- Ca2HgSn [Fm-3m]: r2SCAN meta-GGA Pugh's ratio B/G 1.28, speed of sound (longitudinal) 3.70 km s⁻¹, speed of sound (transverse waves) 2.29 km s⁻¹, average sound velocity 2.53 km s⁻¹, Θ_D 248 K, minimum lattice thermal conductivity 0.50 W m-1 K-1
- Tb6Co2Ga [Immm]: r2SCAN meta-GGA (remark: metallic, and in good metals electrons carry most of the heat) Pugh's ratio B/G 1.96, speed of sound (longitudinal) 3.27 km s⁻¹, speed of sound (transverse waves) 1.80 km s⁻¹, average sound velocity 2.01 km s⁻¹, Θ_D 206 K, minimum lattice thermal conductivity 0.46 W m-1 K-1
- HfCu6Al [Pmm2]: r2SCAN meta-GGA (remark: metallic, and in good metals electrons carry most of the heat) Pugh's ratio B/G 5.02, speed of sound (longitudinal) 4.52 km s⁻¹, speed of sound (transverse waves) 1.79 km s⁻¹, average sound velocity 2.03 km s⁻¹, Θ_D 257 K, minimum lattice thermal conductivity 0.82 W m-1 K-1
- CrMn2GeC [I4/mcm]: r2SCAN meta-GGA (remark: metallic, and in good metals electrons carry most of the heat) Pugh's ratio B/G 3.88, speed of sound (longitudinal) 4.69 km s⁻¹, speed of sound (transverse waves) 2.06 km s⁻¹, average sound velocity 2.32 km s⁻¹, Θ_D 303 K, minimum lattice thermal conductivity 0.94 W m-1 K-1
- TbFe6Ga6 [Immm]: r2SCAN meta-GGA (remark: metallic, and in good metals electrons carry most of the heat) Pugh's ratio B/G 1.74, speed of sound (longitudinal) 5.19 km s⁻¹, speed of sound (transverse waves) 2.96 km s⁻¹, average sound velocity 3.29 km s⁻¹, Θ_D 404 K, minimum lattice thermal conductivity 1.1 W m-1 K-1
- La2Mg3Ni2In [Cm]: r2SCAN meta-GGA (remark: metallic, and in good metals electrons carry most of the heat) Pugh's ratio B/G 1.94, speed of sound (longitudinal) 4.24 km s⁻¹, speed of sound (transverse waves) 2.34 km s⁻¹, average sound velocity 2.61 km s⁻¹, Θ_D 277 K, minimum lattice thermal conductivity 0.63 W m-1 K-1
- RhPd4Pt3 [Pmm2]: r2SCAN meta-GGA (remark: metallic, and in good metals electrons carry most of the heat) Pugh's ratio B/G 2.97, speed of sound (longitudinal) 4.51 km s⁻¹, speed of sound (transverse waves) 2.17 km s⁻¹, average sound velocity 2.44 km s⁻¹, Θ_D 295 K, minimum lattice thermal conductivity 0.81 W m-1 K-1
- Zr6CoZn2 [P-62m]: r2SCAN meta-GGA (remark: metallic, and in good metals electrons carry most of the heat) Pugh's ratio B/G 2.69, speed of sound (longitudinal) 4.74 km s⁻¹, speed of sound (transverse waves) 2.36 km s⁻¹, average sound velocity 2.65 km s⁻¹, Θ_D 293 K, minimum lattice thermal conductivity 0.72 W m-1 K-1